Computed values

formula & space group & system & method & index of refraction at λ = 589 nm (if hν is below the direct bandgap) & birefringence Δn at 589 nm for a photon energy below the direct gap \\
\hline
CaLa2ZnTi2O9 & P21/c & gap: HSE06, wavelength: 589, thickness: 500 & r2SCAN with independent particles and HSE06's gap, at 589 nm & 2.21 & 0.013 \\